| formula | symmetry | case | measured | method | remark | result |
|---|---|---|---|---|---|---|
| AuF | P21/m | - | - | r²SCAN+SOC | The undoped crystal's own electrons and holes change the coefficient by 10 μV/K or more up to 10²⁰ per cm³ at 300 K, up to 10²⁰ at 600 K and up to 10²⁰ at 900 K, and the second set's often at heavier doping and lower temperature too. Those values hang on the overlap, and on giving electrons and holes the same relaxation time. r2SCAN can close a real gap. HSE06 gives these bands a gap of 0.23 eV | undoped electrical conductivity over relaxation time along the best-conducting direction at room temperature 16 ×10¹⁸ per Ω m s; undoped electrical conductivity over relaxation time along the best-conducting direction at 600 K 25 ×10¹⁸ per Ω m s; undoped electrical conductivity over relaxation time along the best-conducting direction at 900 K 36 ×10¹⁸ per Ω m s; undoped conductivity-to-relaxation-time ratio in the second most conductive principal direction at room temperature 15 ×10¹⁸ per Ω m s; undoped conductivity-to-relaxation-time ratio in the second most conductive principal direction at 600 K 22 ×10¹⁸ per Ω m s; undoped conductivity-to-relaxation-time ratio in the second most conductive principal direction at 900 K 28 ×10¹⁸ per Ω m s |
| C2H8I3N | Pccn | - | - | r²SCAN+rVV10 | - | ⟨q_Bader⟩(C) 0.24 e; ⟨q_Bader⟩(H) 0.17 e; ⟨q_Bader⟩(N) -1.10 e; ⟨q_Bader⟩(I) -0.25 e |
| Ir₄Sr₁₁O₂₄ | No. 88 | - | - | r²SCAN | - | strontium phonon band centre 130 cm⁻¹; iridium phonon band centre 196 cm⁻¹; oxygen phonon band centre 391 cm⁻¹ |
| amorphous O₀.₆₆₆₇Ti₀.₃₃₃₃ | - | Al interstitial, mean value for the sites sampled | - | r²SCAN | the same calculation in HSE06 failed its lab check; a learned potential made the glass | (3+/2+) triple donor level above the valence band 2.75 eV; (2+/+) double donor level above the valence band 2.84 eV |
| CoRhGe2 | Pmc21 | - | - | r²SCAN | - | mean Bader basin volume V_Bader of Co 11.9 Å³; mean Bader basin volume V_Bader of Rh 16.2 Å³; mean Bader basin volume V_Bader of Ge 14.0 Å³ |
| FeNiN | No. 123 | - | - | r²SCAN | - | Fermi-level density of states 0.58 per eV per atom |
| Ni₃Y₇ | No. 186 | - | - | r²SCAN | - | mean atomic volume 25.4 Å3/atom |
| ZrSe2 | P21/m | - | ZrSe2 (P-3m1): cohesive energy 5.09 eV per atom (heats of formation), density 5.47 g/cm³ | r²SCAN | - | hull distance 72 meV per atom; atomization energy per atom 5.09 eV/atom; density ρ 5.84 g cm⁻³ |
| Ga₃ZnLa₂ | No. 69 | - | - | r²SCAN | - | electric field gradient V_zz at Zn 5.46 ×10²¹ V/m²; asymmetry parameter of the electric field gradient at Zn 0.07; absolute value of the nuclear quadrupole coupling constant of zinc 16.1 MHz; highest zero-field quadrupole resonance frequency of the Zn nuclei 4.83 MHz |
| zinc-blende InP | F-43m | +5.4% shear strain between [001] and [110] | - | GFN1-xTB (tight binding) | - | ΔE vs. the undeformed cell 8.178 meV per atom; shear stress τ 1.828 GPa |
| AgAu | Pmmn | - | - | r²SCAN | - | hyperbolic bandwidth 0.00 eV; interband ε_2 averaged over 800–2500 nm 15 |
| indium(III) oxide | No. 12 | lattice fixed to that of Sc₂O₃ | unstrained In2O3 (Ia-3): electronic permittivity 4.5, refractive index 1.958 | r²SCAN | - | softest optical mode frequency at q = 0 (negative if unstable) 85.16 cm⁻¹; mean high-frequency relative permittivity 4.428; zero-frequency electronic refractive index (directional average) 2.104 |
| AsP | No. 12 | - | - | r²SCAN+rVV10 | - | electric field gradient V_zz at As -14.5 ×10²¹ V/m²; asymmetry parameter of the electric field gradient at As 0.03; absolute value of the nuclear quadrupole coupling constant of arsenic 109 MHz; highest zero-field quadrupole resonance frequency of the As nuclei 54.5 MHz; electric field gradient V_zz at P -7.23 ×10²¹ V/m²; asymmetry parameter of the electric field gradient at P 0.06 |
| SrCaS₂O₈ | No. 164 | - | - | r²SCAN | - | pressure coefficient of the band gap dE_g/dP 24.3 meV/GPa; calculated volume deformation potential of the band gap a_V -1.54 eV; calculated derivative of the smallest direct gap with respect to ln V -1.54 eV; B 63.4 GPa |
| SnNi₂As | No. 59 | - | - | r²SCAN | - | imaginary part of the interband dielectric function at 3 eV 12; imaginary part of the interband dielectric function at 5 eV 8.5 |
| indium(I) selenide | No. 63 | - | - | r²SCAN+rVV10 | - | ⟨q_Bader⟩(In) 0.48 e; ⟨q_Bader⟩(Se) -0.96 e |
| ZnIn2GeO6 | R3 | - | - | r²SCAN | - | hull distance 45 meV per atom; atomization energy per atom 4.49 eV/atom; density ρ 6.88 g cm⁻³ |
| RbMnAtO6 | P312 | - | - | r²SCAN | - | occupation n_4p per Rb atom 6.0; occupied Rb 4p band center relative to the valence band maximum -7.94 eV; occupation n_3d per Mn atom 4.8; occupied Mn 3d band center relative to the valence band maximum -2.73 eV; occupation n_6p per At atom 1.6; occupied At 6p band center relative to the valence band maximum -5.45 eV |
| UTl₃Sb₃S₈ | No. 166 | - | - | r²SCAN+rVV10 | - | mean atomic volume 27.2 Å3/atom |
| TlMgAsCl₆ | No. 149 | - | - | rVV10+SOC | without LO-TO splitting | highest Γ-point phonon frequency 288 cm⁻¹ |
| Ni4SnSiO8 | F-43m | spins parallel | - | PBEsol+SOC | - | net spin moment 0.57 μB/atom |
| Al2PuBr8 | C2/c | - | - | r²SCAN+rVV10 | - | size of the spin moment per plutonium atom with spin-orbit interaction included 5.39 μB; total spin moment (SOC included) 5.87 μB per formula unit |
| Co2PdRhO6 | R3 | - | - | r²SCAN+U and HSE06 | - | ε(0) 13.6 |
| tetragonal In (001) on rhombohedral Mo₃Te₄ (101̄1), coincidence cell 2 | - | - | - | r²SCAN+rVV10 | - | interface separation energy 0.885 J/m2; shortest interatomic distance across the interface 2.94 angstrom; work function difference (In minus Mo₃Te₄) -0.971 eV |